| Crystal | Symmetry | Case | Method | Remark | Result |
|---|---|---|---|---|---|
| Ga5H15Rb8 | Fd-3, no. 203 | - | DFT-r2SCAN | - | ∂Eg/∂p -69.3 meV/GPa; computed ∂Eg/∂(ln V) 0.90 eV; computed derivative of the smallest direct gap with respect to ln V 1.06 eV; bulk modulus −V(∂P/∂V) 13.0 GPa |
| Bi2CaO4 | C2/m, no. 12 | - | DD-RSH-CAM with spin-orbit coupling | - | computed DD-RSH-CAM minimum direct gap minus fundamental gap 0.33 eV |
| Lu4N2S3 | C2/m | - | DFT-r2SCAN | - | formation energy relative to the convex hull 15 meV/atom; energy of cohesion 6.17 eV per atom; D_calc 7.73 g/cm3 |
| FeSn on GaAs(110) | - | - | r²SCAN with HSE06 band edges | this method failed its lab check | Schottky barrier Φn 0.56 eV; Schottky barrier Φp 0.67 eV |
| Sc2GeSe4 | Fd-3m | holes | HSE06+SOC | - | 300 K Seebeck coefficient when doped to 1e+18 carriers per cubic centimeter 596 μV/K; 300 K Seebeck coefficient when doped to 1e+19 carriers per cubic centimeter 399 μV/K; 300 K Seebeck coefficient when doped to 1e+20 carriers per cubic centimeter 216 μV/K; 300 K Seebeck coefficient when doped to 1e+21 carriers per cubic centimeter 69 μV/K |
| P2Sc3 | Pnma, no. 62 | - | DFT-r2SCAN | - | atomic volume 19 Å³/atom |
| S2Sb2Sn2Te3 | Cm, no. 8 | -3% biaxial strain parallel to (100) | DFT (LDA) | - | atomic volume 28 Å³/atom |
| Li3Co9O16 | P1 | - | r²SCAN+U | - | ⟨q_Bader⟩(Li) 0.90 e; ⟨q_Bader⟩(Co) 1.55 e; ⟨q_Bader⟩(O) -1.04 e |
| Hg2SSe2TeZn2 | Pm, no. 6 | - | r²SCAN+D4 | doubtful: it includes the strain energy of another functional's geometry | energy of mixing ΔE_mix (reference states: Hg4Se2STe and Zn4Se2STe, both in space group Pm) 7.990 meV/atom |
| ScPt2Sn | Cmcm | - | DFT-r2SCAN | - | electronic DOS at the Fermi energy 0.31 per eV per atom |
| Ti4Sn2N | I4/mmm | - | DFT-r2SCAN | - | ⟨q_Bader⟩(Ti) 1.22 e; ⟨q_Bader⟩(Sn) -1.45 e; ⟨q_Bader⟩(N) -1.97 e |
| NaGdSe2 | R-3m | (10-14) surface, ending in NaGdSe2 over NaGdSe2 | r²SCAN+rVV10 | - | magnetization integrated within the sphere around each topmost Gd atom 6.98 Bohr magnetons |
| InTi8 | I4/mmm, no. 139 | - | DFT-r2SCAN | - | volume-normalised absorption cross-section of a small spherical particle in water over 400–700 nm 14 μm²/μm³; volume-normalised absorption cross-section of a small spherical particle in water over 700–1350 nm 4.3 μm²/μm³ |
| C24H16CoN10Se2 | P-1, no. 2 | - | r²SCAN+rVV10 | - | H 1s orbital occupancy per atom 0.6; mean energy of the filled hydrogen 1s states measured from the valence band edge -6.89 eV; Se 4p orbital occupancy per atom 4.3; mean energy of the filled selenium 4p states measured from the valence band edge -1.70 eV |
| AgK2NbTe4 | Fddd, no. 70 | - | r²SCAN+rVV10 | - | formation energy relative to the convex hull 7 meV/atom; energy of cohesion 3.46 eV per atom; D_calc 4.60 g/cm3; formation energy with SOC -0.731 eV per atom |
| Ni3PtSi4 | P21/m | - | DFT-r2SCAN | - | magnetic moment per atom 0.0 μ_B/atom |
| Cd2Hg2STe3 | R3m, no. 160 | (11-20) surface, 6.7 Å thick film | DFT-HSE06 | - | surface ionization potential 5.7 eV |
| BrF5Sn3 | P21/c, no. 14 | - | DFT-r2SCAN | - | conduction-band effective mass 0.85 m_e |
| AuFe2NNi | P4/mmm, no. 123 | - | DFT-r2SCAN | - | plasma energy ħω_p 2.32 eV; rms Fermi velocity ⟨v_F²⟩^(1/2) 2.50 ×10⁵ m/s; product of resistivity and mean free path 24.5 ×10⁻¹⁶ Ω m²; minimum plasma frequency 1.95 eV; largest intraband plasma frequency 2.48 eV; ρ × λ (best axis) 21.7 ×10⁻¹⁶ Ω m² |
| K2NaNpO4 | P2/m, no. 10 | - | DFT-r2SCAN | - | formation energy relative to the convex hull 0.0 meV/atom; energy of cohesion 4.81 eV per atom; D_calc 5.24 g/cm3; formation energy with SOC -2.517 eV per atom |
| Hf3Ir5 | Cmmm, no. 65 | - | DFT-r2SCAN | - | formation energy -0.9 eV per atom |
| K3Bi2ScSe6 | C2/m | - | r²SCAN+rVV10 | - | abs(CQ) for Sc 2.34 MHz; highest-frequency Sc NQR line 0.495 MHz |
| AsSTb | Pnma, no. 62 | - | DFT-r2SCAN | - | elastic constant C44 98.2 GPa; elastic constant C55 45.5 GPa; elastic constant C66 45.8 GPa |
| Mo2RuTe4 | P-1, no. 2 | - | r²SCAN+rVV10 | - | bulk modulus 47 GPa |
| Nb6NiS8 | P-3, no. 147 | double counting: fixed, bands: r2scan, kelvin: 600 | r²SCAN+DMFT at 600 K with a fixed double counting, paramagnetic | - | DMFT spectral gap in the paramagnetic state 0.0 eV; largest dynamically screened local magnetic moment along a single axis in the paramagnetic phase (DMFT) 0.96 Bohr magnetons; largest DMFT instantaneous local moment m_inst along the spin quantisation axis 1.63 Bohr magnetons |
| stannite-type Cu2HgSe4Sn | - | - | r²SCAN+SOC | The undoped crystal's own electrons and holes change the coefficient by 10 μV/K or more up to 10¹⁹ per cm³ at 300 K, up to 10²⁰ at 600 K and up to 10²⁰ at 900 K, and the second set's often at heavier doping and lower temperature too. Those values, of which some even have their sign reversed, hang on the gap, and on giving electrons and holes the same relaxation time. r2SCAN can close a real gap | a-axis electrical conductivity per relaxation time σ/τ of the undoped material at 300 K 0.81 ×10¹⁸ per Ω m s; a-axis electrical conductivity per relaxation time σ/τ of the undoped material at 600 K 2.6 ×10¹⁸ per Ω m s; a-axis electrical conductivity per relaxation time σ/τ of the undoped material at 900 K 5.9 ×10¹⁸ per Ω m s; intrinsic σ/τ along c at 300 K 0.94 ×10¹⁸ per Ω m s; intrinsic σ/τ along c at 600 K 2.8 ×10¹⁸ per Ω m s; intrinsic σ/τ along c at 900 K 5.8 ×10¹⁸ per Ω m s |
| Ca4P2O(001) (I4/mmm)/Sr4P2O(001) (I4/mmm) heterostructure | - | - | r²SCAN+rVV10 with HSE06 band edges | - | VBO (Ca4P2O − Sr4P2O) 0.397 eV; CBO (Ca4P2O − Sr4P2O) 0.528 eV |
| Cu2MnSnOSe3 | Cm | - | DFT-r2SCAN | - | formation energy -0.6 eV per atom |
| CeRhPb | P-62m | - | DFT-r2SCAN | - | ⟨q_Bader⟩(Ce) 1.41 e; ⟨q_Bader⟩(Rh) -1.10 e; ⟨q_Bader⟩(Pb) -0.31 e |
| Ti5P2 | C2/c | - | DFT-r2SCAN | - | partial DOS of Ti 3d states at EF per eV and Ti atom 0.93; partial DOS of P 3p states at EF per eV and P atom 0.074 |
| Hf4N2Pt | Cmcm, no. 63 | - | DFT-r2SCAN | - | electronic DOS at the Fermi energy 0.43 per eV per atom |
| Be2Ho2O7Si | P-421m, no. 113 | - | DFT-r2SCAN | - | D_calc 6.52 g/cm3; decomposition energy (negative if stable) -17 meV/atom |